Computed values

compound & symmetry & method & result \\
\hline
MgPd6As2 & C2/m & r²SCAN & L* 80; a* value 1; b* value 7; chroma in the CIE L*a*b* colour space 7 \\
Cm AlGa3N4(010) [wurtzite (11-20)] on Fd-3m MgAl2O4(111) & - & r2SCAN+rVV10 & interface separation energy 2.18 J m⁻²; minimum atom–atom distance between film and substrate 1.79 angstrom; interface dipole barrier 2.14 eV \\